Simulation summary

- PrAlH6 in R-3m: GGA-PBEsol unit cell volume (hexagonal axes) 207.8 Å³, number of formula units Z 3